First-principles data

| Formula | Functional | Result |
|---|---|---|
| HO–Si–CH2–Si(O)–NH2 dimer configuration (strain = −1%) | VASP (PBE, half hole) | O 1s core-level shift -0.62 eV; N 1s core-level shift 0.13 eV; ΔEB(Si 2p) of the left atom 0.97 eV; Si 2p XPS shift of the right-hand atom 1.40 eV |
| HO–Si(NH)(O)–CH2–Si–PH2 dimer under +2% strain | Quantum ESPRESSO (PBE, equivalent core) | O 1s core-level shift 0.40 eV; ΔEB(Si 2p) of the left atom 2.82 eV |
| Cl–Si–O–Si–H dimers | VASP (PBE, half hole) | O 1s core-level shift -1.05 eV; ΔEB(Si 2p) of the left atom 1.70 eV |
| H3CO–Si(NH)(O)–S–Si–H surface dimer under −1% strain | Quantum ESPRESSO (PBE, equivalent core) | O 1s core-level shift 0.86 eV; ΔEB(Si 2p) of the left atom 3.07 eV |